Simulation summary

monoclinic CeINbO₄ [C2/m, monoclinic] was studied in r2SCAN, where its n(Ce 5d) per atom summed over filled states equals 1.3, its centre of gravity of the occupied Ce 5d states with respect to the Fermi energy equals -4.51 eV, its n(Ce 4f) per atom summed over filled states equals 1.0, its centre of gravity of the occupied Ce 4f states with respect to the Fermi energy equals -1.80 eV, its n(Nb 4d) per atom summed over filled states equals 2.6 and its centre of gravity of the occupied Nb 4d states with respect to the Fermi energy equals -5.06 eV.

monoclinic AuSc₂Sn [P2₁/m, monoclinic] was studied in r2SCAN, where its bulk modulus B equals 87 GPa.